AgCl6ScTl2 (space group I4/m) / r2SCAN+rVV10 / formation energy -1.65 eV/atom
Ca2OS (space group R-3m) / HSEsol / computed least direct gap 4.03 eV / density 3.03 g/cm³ / energy above competing phases 149 meV/atom